Calculated properties

* RbInH2 (space group Pnma, #62): DFT-r2SCAN volume of the unit cell 380.2 Å³, number of atoms in the cell 16
* CdZn3O4 (space group Cm, #8): PET-OMat-S (machine-learned potential) volume of the unit cell (16 atoms) 215.6 Å³
* Mg3ZrIr4 (space group P4/mmm, #123): DFT-r2SCAN volume of the unit cell 123.8 Å³, number of formula units Z 1
* MgSn5 (space group P-62m, #189): PET-MAD-S 1.6 (machine-learned potential) volume of the unit cell (Z = 1) 156.1 Å³, volume per atom 26.02 Å³